At the r2SCAN level, LaPdAl3 [I4mm] shows a unit cell volume of 204.5 Å³ and a number of atoms in the cell of 10.
At the r2SCAN+D3(BJ) level, SiSn [P63mc] shows a unit-cell volume (4 atoms) of 107.5 Å³.